crystal & symmetry & theory & formation energy per atom [eV atom⁻¹] \\
\hline
PaTcIn & C2/m & r²SCAN & -0.38 \\